Calculated properties

pyrochlore Lu2Ti2O7 in Fd-3m
functional: SevenNet-0 (machine-learned potential)
unit cell volume (Z = 8): 1012 Å³

RhF7 in Imm2
functional: DFT (r2SCAN)
unit cell volume: 234.2 Å³
number of formula units Z: 2

Zr4V3CrGe4 in C2/m
functional: DFT-PBEsol
unit cell volume (Z = 2): 390.5 Å³

Ni2CuAl5 in R3m
functional: EAM (force field)
remark: doubtful: it relaxed to a cell whose proportions differ from the given one's by over 8%
unit cell volume (hexagonal axes, 24 atoms): 354.2 Å³

Ni4CuAl5 in P4/mmm
functional: DFT-PBEsol
unit cell volume (10 atoms): 119.5 Å³

CuV2Te2O10 in P-1
functional: DFT (r2SCAN)
unit cell volume (Z = 1): 178.7 Å³

WC-type MoN in P-6m2
functional: PBE+D3(BJ)
unit cell volume: 19.92 Å³
number of atoms in the cell: 2

Ba2MgAg3Sn4 in P-4m2
functional: BEEF-vdW
unit cell volume: 287.1 Å³
number of atoms in the cell: 10

Hf2Zr2S4TeSe3 in P1
functional: DFT-PBEsol
unit cell volume (12 atoms): 370.1 Å³

CeMnFeGe2 in I-4m2
functional: MACE-MPA-0 (machine-learned potential)
unit cell volume: 171.3 Å³
number of atoms in the cell: 10

BaN2 in C2/c
functional: HSEsol
unit cell volume: 213.0 Å³
number of formula units Z: 4

SrZnBiH in P3m1
functional: DFT (r2SCAN)
unit cell volume: 90.04 Å³
number of formula units Z: 1

TaV5W6 in Immm
functional: DFT-PBEsol
unit cell volume: 350.1 Å³
number of formula units Z: 2
volume per atom: 14.59 Å³

In3ClBr2 in P-6m2
functional: PET-OMat-S (machine-learned potential)
unit cell volume: 217.1 Å³
number of atoms in the cell: 6
volume per atom: 36.19 Å³

GeSiC3 in R3m
functional: r2SCAN+rVV10
unit cell volume (hexagonal axes): 314.5 Å³
number of atoms in the cell: 30
volume per atom: 10.48 Å³

Zr2IrZn in P21/m
functional: DFT (r2SCAN)
unit cell volume (8 atoms): 149.8 Å³
volume per atom: 18.73 Å³

In6P2SbAs3 in Pm
functional: DFT (r2SCAN)
unit cell volume: 343.0 Å³
number of atoms in the cell: 12
volume per atom: 28.58 Å³

Co3Cu in Pm-3m
functional: MACE-MPA-0 (machine-learned potential)
unit cell volume: 44.71 Å³
number of atoms in the cell: 4
volume per atom: 11.18 Å³

NaHgAsO4 in Cmcm
functional: DFT (r2SCAN)
unit cell volume (28 atoms): 386.1 Å³

Cd2SSe in Cm
functional: vdW-DF2
unit cell volume (16 atoms): 481.8 Å³

HfRhZn in Cmcm
functional: DFT (r2SCAN)
unit cell volume (Z = 4): 197.5 Å³

LaPb3 in R-3m
functional: HISS
unit cell volume (hexagonal axes, 12 atoms): 359.7 Å³

CuAlSe2 in P3m1
functional: DFT-PBEsol
unit cell volume (4 atoms): 86.40 Å³
volume per atom: 21.60 Å³

Mg18Ni8CdInSb8Te12 in Pm
functional: DFT (r2SCAN)
unit cell volume (48 atoms): 1088 Å³
volume per atom: 22.66 Å³